We ran hybrid DFT (HSE06) on NiSi (Pmmn) and found that its unit cell volume is 45.15 Å³ and its number of formula units Z is 2.